PBEsol gives Ta2WSi2 [P4/mbm] a unit cell volume of 150.1 Å³ and a number of atoms in the cell of 10.

r2SCAN predicts that scandium ruthenium sulfide (Sc6RuS2) [P-62m, hexagonal] has a unit cell volume of 170.4 Å³ and a number of atoms in the cell of 9.